Calculated properties

1. Sc8Zr2ZnHg [I4/mmm]: LDA electronic DOS in a window of about ±0.4 eV centered on the Fermi energy 1.440 states/eV per atom
2. In₄Ga₂N₅As [No. 1]: HSE06 electronic DOS in a window of about ±0.4 eV centered on the Fermi energy 0.059 states/eV per atom